r2SCAN gives a W atom occupying an In site in amorphous In0.1429Ga0.1429Zn0.1429O0.5714 (site-averaged, EF at the VBM, referenced to bcc W and tetragonal In) (remark: the same calculation in HSE06 failed its lab check; a learned potential made the glass) a defect formation enthalpy in charge state +3 of -5.02 eV and a defect formation enthalpy in charge state +2 of -3.28 eV.
r2SCAN gives C incorporated on the Ti site (CTi) in glassy Ti<sub>33.33</sub>O<sub>66.67</sub> (at.%) (mean over sites, Fermi level at the valence band's top, against graphite and ω-Ti) (remark: the same calculation in HSE06 failed its lab check; a learned potential made the glass) a defect formation enthalpy in charge state +1 of 5.81 eV, a defect formation enthalpy in charge state 0 of 6.27 eV, a defect formation enthalpy in charge state -1 of 9.09 eV and a defect formation enthalpy in charge state -2 of 12.10 eV.